Computed values

* Cu2VI5 (Cm): revTPSS density 5.48 g/cm³, states at Fermi level 0.55 per eV per atom
* amorphous Al2O3, O vacancy, mean over sites: HSE (remark: this method failed its lab check; a learned potential made the glass) transition level above valence band (+2/0) 3.93 eV, transition level below conduction band (+2/0) 1.54 eV, transition level above valence band (0/-2) 5.37 eV, transition level below conduction band (0/-2) 0.09 eV